Simulation summary

* AgPbLaTeO6 (F-43m, no. 216): DFT-PBEsol unit cell volume (40 atoms) 563.4 Å³
* LiAsTeO6 (P-31c, no. 163): DFT-r2SCAN unit cell volume 200.7 Å³, number of atoms in the cell 18, volume per atom 11.15 Å³
* Sr2TaO3N (Immm, no. 71): DFT-r2SCAN unit cell volume (Z = 2) 205.5 Å³, volume per atom 14.68 Å³
* Ni6Zn2N (Fm-3m): DFT-PBEsol unit cell volume 374.6 Å³, number of atoms in the cell 36, volume per atom 10.41 Å³
* NaMn4AsSe3 (P4mm, no. 99): r2SCAN+rVV10 unit cell volume (Z = 1) 235.5 Å³
* scheelite-type KRuO4: DFT-PBE unit cell volume 434.9 Å³, number of atoms in the cell 24
* HfCr6P4 (P-6m2, no. 187): DFT-r2SCAN unit cell volume 135.0 Å³, number of atoms in the cell 11, volume per atom 12.28 Å³
* MgZnO2 (R-3m): PET-OMat-S (machine-learned potential) unit cell volume (hexagonal axes) 119.1 Å³, number of atoms in the cell 12